At the the study of a defect (r2SCAN, against HSE06's band edges) level, O<sub>N</sub> in rhombohedral LaWN<sub>3</sub> shows a defect formation energy E<sub>f</sub> (E<sub>F</sub> at midgap, most favorable chemical potentials) of -0.49 eV.